First-principles data

Q: What does revM06 give for pyrite-type GeO2?
A: The unit cell volume is 103.5 Å³ and the number of atoms in the cell is 12.

Task: estimate the r²SCAN+rVV10 result for Na5InCl8 (Cmmm).
Answer: unit-cell volume 683.2 Å³, number of atoms in the cell 28 and volume per atom 24.40 Å³

Q: What does PBE give for TiMo4B15 (R3m)?
A: The cell volume V (hexagonal axes) is 503.4 Å³ and the number of atoms in the cell is 60.

Task: estimate the PBE result for PbSnO3 (Amm2).
Answer: volume of the unit cell 143.7 Å³ and number of formula units Z 2

Q: What does r²SCAN+D3(BJ) give for Hf2Sn2S3Te3Se2 (Pm)?
A: The unit cell volume is 329.8 Å³ and the number of formula units Z is 1.

Task: estimate the HSE06 result for LiHCl2 (Pmn21).
Answer: cell volume V (Z = 2) 158.4 Å³

Task: estimate the PET-OMat-S (machine-learned potential) result for Cr3Si-type Mo3Si.
Answer: conventional cell volume 117.9 Å³, number of atoms in the cell 8 and volume per atom 14.74 Å³

Q: What does MACE-MPA-0 (machine-learned potential) give for AuSn8Sb (C222)?
A: The unit-cell volume (Z = 2) is 557.2 Å³.

Q: What does TPSS give for CuInSiSe4 (I-4)?
A: The unit cell volume (Z = 2) is 359.5 Å³ and the volume per atom is 25.68 Å³.

Q: What does r²SCAN give for AcGa (Cmcm)?
A: The volume of the unit cell is 248.2 Å³ and the number of atoms in the cell is 8.

Task: estimate the HISS+SOC result for Ag2HgSnS2Te2 (Fmm2).
Answer: unit-cell volume 921.2 Å³ and number of atoms in the cell 32

Task: estimate the r²SCAN result for Cs2ZrSeCl4 (Immm).
Answer: cell volume (Z = 4) 1235 Å³

Q: What does GFN1-xTB (tight binding) give for Ga3AlAs3Bi (Pm)?
A: The unit cell volume is 214.5 Å³, the number of atoms in the cell is 8 and the volume per atom is 26.81 Å³.

Q: What does r²SCAN give for HfNi12Ga3 (P4/mmm) (remark: doubtful)?
A: The unit cell volume (16 atoms) is 183.3 Å³.

Q: What does PBE give for Tl2Ba2CuO6 (I4/mmm)?
A: The unit-cell volume is 363.2 Å³ and the number of formula units Z is 2.

Q: What does r²SCAN give for Na4GaVN4 (C2)?
A: The volume of the unit cell is 269.8 Å³ and the number of atoms in the cell is 20.